Computed values

Sc2SiO5 [Cmc2_1, No. 36] was studied in rigid-ion Morse (force field), where its conventional cell volume (Z = 4) equals 366.9 Å³ and its volume per atom equals 11.47 Å³.
Within r²SCAN+U, BaMn2CmO6 [P4/mmm, No. 123] is found to have a unit cell volume (10 atoms) of 117.8 Å³ and a volume per atom of 11.78 Å³.
CuZn2AlS4 [I-42m, No. 121] was studied in r²SCAN+rVV10, where its cell volume equals 300.2 Å³ and its number of formula units Z equals 2.
Hf4AlPb [I422, No. 97] was studied in HSE06, where its unit cell volume (12 atoms) equals 260.1 Å³.
Within r2SCAN, KCuZrS3 [Cmcm, No. 63] is found to have a unit cell volume of 519.1 Å³, a number of atoms in the cell of 24 and a volume per atom of 21.63 Å³.
W2MoS9 [Cmmm, No. 65] was studied in PBEsol, where its unit cell volume (24 atoms) equals 655.1 Å³.
ordered Si0.25Ge0.75SSe [P1, No. 1] was studied in rVV10, where its volume of the conventional unit cell equals 313.8 Å³ and its number of atoms in the cell equals 12.
Within r2SCAN, LiBO2 [Cc, No. 9] is found to have a unit-cell volume of 152.1 Å³ and a number of formula units Z of 4.